Computed values

Within r2SCAN+U, Mg14NiMnO16 (space group P4/mmm) (at 600 K) is found to have a lattice thermal conductivity of 13 W m-1 K-1, an isotopically pure κ_ph of 13 W m-1 K-1, a κ_ph with boundary scattering for 100 nm grains of 7.8 W m-1 K-1, a thermal diffusivity of the lattice of 3.2 mm²/s, an isochoric heat capacity per unit volume of 4.08 MJ/(m³ K) and a C_v-weighted anharmonic phonon linewidth as % of frequency of 2.3.

Within r²SCAN, IrP2 (space group P21/c) (at 300 K) is found to have a lattice thermal conductivity of 54 W m-1 K-1, an isotopically pure κ_ph of 54 W m-1 K-1, a κ_ph with boundary scattering for 100 nm grains of 17 W m-1 K-1, a thermal diffusivity of the lattice of 24 mm²/s, an isochoric heat capacity per unit volume of 2.23 MJ/(m³ K) and a C_v-weighted anharmonic phonon linewidth as % of frequency of 0.32.

Co2Pt2O7 (space group No. 227) (at 300 K) was studied in r2SCAN+U (remark: metallic, and in good metals electrons carry most of the heat; the lattice part leaves out scattering by electrons, so may be too high), where its lattice thermal conductivity equals 6.6 W m-1 K-1, its isotopically pure κ_ph equals 6.6 W m-1 K-1, its κ_ph with boundary scattering for 100 nm grains equals 4.6 W m-1 K-1, its thermal diffusivity of the lattice equals 2.2 mm²/s, its isochoric heat capacity per unit volume equals 3.00 MJ/(m³ K) and its C_v-weighted anharmonic phonon linewidth as % of frequency equals 2.9.

Within r2SCAN+U, MnRh2O4 (space group Fd-3m) (at 300 K) is found to have a lattice thermal conductivity of 45 W m-1 K-1, an isotopically pure κ_ph of 45 W m-1 K-1, a κ_ph with boundary scattering for 100 nm grains of 19 W m-1 K-1, a thermal diffusivity of the lattice of 17 mm²/s, an isochoric heat capacity per unit volume of 2.71 MJ/(m³ K) and a C_v-weighted anharmonic phonon linewidth as % of frequency of 0.33.

Ba3B2S6 (space group No. 15) (at 600 K) was studied in r2SCAN+rVV10, where its lattice thermal conductivity equals 0.93 W m-1 K-1, its isotopically pure κ_ph equals 0.93 W m-1 K-1, its κ_ph with boundary scattering for 100 nm grains equals 0.77 W m-1 K-1, its thermal diffusivity of the lattice equals 0.62 mm²/s, its isochoric heat capacity per unit volume equals 1.49 MJ/(m³ K) and its C_v-weighted anharmonic phonon linewidth as % of frequency equals 5.0.

Fe3(BO3)F3 (space group No. 176) (at 600 K) was studied in r2SCAN+U, where its κ_L,a equals 2.0 W m-1 K-1, its κ_ph ∥ b equals 2.0 W m-1 K-1 and its lattice part of the thermal conductivity along c equals 3.4 W m-1 K-1.

ordered Sr0.75Ca0.25Se (space group No. 65) (at 300 K) was studied in r2SCAN+rVV10, where its κ_L,a equals 9.1 W m-1 K-1, its κ_ph ∥ b equals 8.2 W m-1 K-1 and its lattice part of the thermal conductivity along c equals 10 W m-1 K-1.

Sr2FeO3Br (space group No. 129) (at 600 K) was studied in r2SCAN+U+rVV10, where its lattice thermal conductivity equals 2.1 W m-1 K-1, its isotopically pure κ_ph equals 2.1 W m-1 K-1, its κ_ph with boundary scattering for 100 nm grains equals 1.8 W m-1 K-1, its thermal diffusivity of the lattice equals 0.86 mm²/s, its isochoric heat capacity per unit volume equals 2.38 MJ/(m³ K) and its C_v-weighted anharmonic phonon linewidth as % of frequency equals 6.5.

Cs2SiSe4 (space group No. 12) (at 300 K) was studied in r2SCAN+rVV10, where its κ_L,a equals 0.52 W m-1 K-1, its κ_ph ∥ b equals 0.61 W m-1 K-1 and its lattice part of the thermal conductivity along c equals 0.47 W m-1 K-1.

Ba12FeSi3S20 (space group No. 6) (at 300 K) was studied in r2SCAN+rVV10, where its lattice thermal conductivity equals 1.0 W m-1 K-1, its isotopically pure κ_ph equals 1.1 W m-1 K-1, its κ_ph with boundary scattering for 100 nm grains equals 0.78 W m-1 K-1, its thermal diffusivity of the lattice equals 0.74 mm²/s, its isochoric heat capacity per unit volume equals 1.41 MJ/(m³ K) and its C_v-weighted anharmonic phonon linewidth as % of frequency equals 3.0.

ordered Hf0.5Zr0.5O2 (space group No. 4) (at 300 K) was studied in r²SCAN, where its κ_L,a equals 8.5 W m-1 K-1, its κ_ph ∥ b equals 10 W m-1 K-1 and its lattice part of the thermal conductivity along c equals 7.8 W m-1 K-1.

Ag3CuIn4Te8 (space group No. 81) (at 300 K) was studied in r2SCAN+rVV10, where its κ_L,a equals 1.8 W m-1 K-1, its κ_ph ∥ b equals 1.8 W m-1 K-1 and its lattice part of the thermal conductivity along c equals 1.5 W m-1 K-1.

Within r2SCAN+rVV10, Ba2Bi2O2Te3 (space group C2/m) (at 600 K) is found to have a lattice thermal conductivity of 0.83 W m-1 K-1, an isotopically pure κ_ph of 0.83 W m-1 K-1, a κ_ph with boundary scattering for 100 nm grains of 0.73 W m-1 K-1, a thermal diffusivity of the lattice of 0.61 mm²/s, an isochoric heat capacity per unit volume of 1.36 MJ/(m³ K) and a C_v-weighted anharmonic phonon linewidth as % of frequency of 4.1.

Within r2SCAN+rVV10, ordered Ba3As0.5P1.5 (space group No. 146) (at 300 K) is found to have a κ_L,a of 1.1 W m-1 K-1, a κ_ph ∥ b of 1.1 W m-1 K-1 and a lattice part of the thermal conductivity along c of 1.2 W m-1 K-1.

Ag2CdGeS4 (space group No. 121) (at 300 K) was studied in r²SCAN, where its κ_L,a equals 0.72 W m-1 K-1, its κ_ph ∥ b equals 0.72 W m-1 K-1 and its lattice part of the thermal conductivity along c equals 0.48 W m-1 K-1.

AlB2-type chromium diboride (space group No. 191) (at 600 K) was studied in r²SCAN (remark: metallic, and in good metals electrons carry most of the heat; the lattice part leaves out scattering by electrons, so may be too high), where its lattice thermal conductivity equals 35 W m-1 K-1, its isotopically pure κ_ph equals 38 W m-1 K-1, its κ_ph with boundary scattering for 100 nm grains equals 19 W m-1 K-1, its thermal diffusivity of the lattice equals 7.7 mm²/s, its isochoric heat capacity per unit volume equals 4.58 MJ/(m³ K) and its C_v-weighted anharmonic phonon linewidth as % of frequency equals 1.4.

SnP2Se6 (space group No. 146) (at 600 K) was studied in r2SCAN+rVV10, where its lattice thermal conductivity equals 1.1 W m-1 K-1, its isotopically pure κ_ph equals 1.1 W m-1 K-1, its κ_ph with boundary scattering for 100 nm grains equals 0.87 W m-1 K-1, its thermal diffusivity of the lattice equals 0.71 mm²/s, its isochoric heat capacity per unit volume equals 1.55 MJ/(m³ K) and its C_v-weighted anharmonic phonon linewidth as % of frequency equals 3.7.

Within r²SCAN, LaAsO3 (space group No. 11) (at 300 K) is found to have a κ_L,a of 2.6 W m-1 K-1, a κ_ph ∥ b of 2.1 W m-1 K-1 and a lattice part of the thermal conductivity along c of 1.9 W m-1 K-1.

Within r²SCAN, Y5ScN6 (space group No. 12) (at 600 K) is found to have a κ_L,a of 3.8 W m-1 K-1, a κ_ph ∥ b of 3.8 W m-1 K-1 and a lattice part of the thermal conductivity along c of 3.7 W m-1 K-1.

RhSbSe (space group No. 198) (at 600 K) was studied in r²SCAN, where its lattice thermal conductivity equals 7.8 W m-1 K-1, its isotopically pure κ_ph equals 8.0 W m-1 K-1, its κ_ph with boundary scattering for 100 nm grains equals 5.2 W m-1 K-1, its thermal diffusivity of the lattice equals 3.8 mm²/s, its isochoric heat capacity per unit volume equals 2.03 MJ/(m³ K) and its C_v-weighted anharmonic phonon linewidth as % of frequency equals 0.62.

AuGeS (space group No. 31) (at 600 K) was studied in r²SCAN (remark: metallic, and in good metals electrons carry most of the heat; the lattice part leaves out scattering by electrons, so may be too high), where its lattice thermal conductivity equals 1.5 W m-1 K-1, its isotopically pure κ_ph equals 1.5 W m-1 K-1, its κ_ph with boundary scattering for 100 nm grains equals 1.3 W m-1 K-1, its thermal diffusivity of the lattice equals 0.75 mm²/s, its isochoric heat capacity per unit volume equals 2.02 MJ/(m³ K) and its C_v-weighted anharmonic phonon linewidth as % of frequency equals 5.1.

Within r²SCAN, RbLa2NbO6 (space group C2/m) (at 300 K) is found to have a κ_L,a of 3.3 W m-1 K-1, a κ_ph ∥ b of 4.2 W m-1 K-1 and a lattice part of the thermal conductivity along c of 2.7 W m-1 K-1.

Ni2Ge3O8 (space group No. 12) (at 300 K) was studied in r2SCAN+U, where its κ_L,a equals 14 W m-1 K-1, its κ_ph ∥ b equals 19 W m-1 K-1 and its lattice part of the thermal conductivity along c equals 23 W m-1 K-1.

Within r²SCAN, NbFeRuAl (space group No. 216) (at 600 K) is found to have a lattice thermal conductivity of 18 W m-1 K-1, an isotopically pure κ_ph of 19 W m-1 K-1, a κ_ph with boundary scattering for 100 nm grains of 13 W m-1 K-1, a thermal diffusivity of the lattice of 6.3 mm²/s, an isochoric heat capacity per unit volume of 2.93 MJ/(m³ K) and a C_v-weighted anharmonic phonon linewidth as % of frequency of 0.54.

BaPr2ZnO5 (space group I4/mcm) (at 300 K) was studied in r²SCAN, where its lattice thermal conductivity equals 3.0 W m-1 K-1, its isotopically pure κ_ph equals 3.0 W m-1 K-1, its κ_ph with boundary scattering for 100 nm grains equals 2.4 W m-1 K-1, its thermal diffusivity of the lattice equals 1.3 mm²/s, its isochoric heat capacity per unit volume equals 2.37 MJ/(m³ K) and its C_v-weighted anharmonic phonon linewidth as % of frequency equals 3.3.

BaAu2P4 (space group Fddd) (at 600 K) was studied in r²SCAN, where its lattice thermal conductivity equals 1.5 W m-1 K-1, its isotopically pure κ_ph equals 1.5 W m-1 K-1, its κ_ph with boundary scattering for 100 nm grains equals 1.4 W m-1 K-1, its thermal diffusivity of the lattice equals 0.87 mm²/s, its isochoric heat capacity per unit volume equals 1.73 MJ/(m³ K) and its C_v-weighted anharmonic phonon linewidth as % of frequency equals 3.0.

CaMgGe (space group No. 62) (at 300 K) was studied in r²SCAN, where its lattice thermal conductivity equals 4.6 W m-1 K-1, its isotopically pure κ_ph equals 4.7 W m-1 K-1, its κ_ph with boundary scattering for 100 nm grains equals 3.4 W m-1 K-1, its thermal diffusivity of the lattice equals 2.7 mm²/s, its isochoric heat capacity per unit volume equals 1.68 MJ/(m³ K) and its C_v-weighted anharmonic phonon linewidth as % of frequency equals 1.1.

Within r²SCAN, orthorhombic lithium magnesium nitride (at 600 K) is found to have a lattice thermal conductivity of 4.9 W m-1 K-1, an isotopically pure κ_ph of 4.9 W m-1 K-1, a κ_ph with boundary scattering for 100 nm grains of 4.3 W m-1 K-1, a thermal diffusivity of the lattice of 1.3 mm²/s, an isochoric heat capacity per unit volume of 3.69 MJ/(m³ K) and a C_v-weighted anharmonic phonon linewidth as % of frequency of 5.9.

CuSnF6 (space group P-1) (at 300 K) was studied in r²SCAN, where its lattice thermal conductivity equals 4.1 W m-1 K-1, its isotopically pure κ_ph equals 4.2 W m-1 K-1, its κ_ph with boundary scattering for 100 nm grains equals 3.4 W m-1 K-1, its thermal diffusivity of the lattice equals 1.6 mm²/s, its isochoric heat capacity per unit volume equals 2.64 MJ/(m³ K) and its C_v-weighted anharmonic phonon linewidth as % of frequency equals 3.7.

Within r²SCAN, LaPtSbO6 (space group No. 149) (at 300 K) is found to have a κ_L,a of 10 W m-1 K-1, a κ_ph ∥ b of 10 W m-1 K-1 and a lattice part of the thermal conductivity along c of 6.2 W m-1 K-1.

Within r²SCAN, Cu3TaSe2S2 (space group No. 35) (at 600 K) is found to have a lattice thermal conductivity of 2.4 W m-1 K-1, an isotopically pure κ_ph of 2.4 W m-1 K-1, a κ_ph with boundary scattering for 100 nm grains of 1.6 W m-1 K-1, a thermal diffusivity of the lattice of 1.3 mm²/s, an isochoric heat capacity per unit volume of 1.87 MJ/(m³ K) and a C_v-weighted anharmonic phonon linewidth as % of frequency of 5.9.

Within r²SCAN, BaYF5 (space group No. 15) (at 300 K) is found to have a κ_L,a of 2.8 W m-1 K-1, a κ_ph ∥ b of 1.6 W m-1 K-1 and a lattice part of the thermal conductivity along c of 2.6 W m-1 K-1.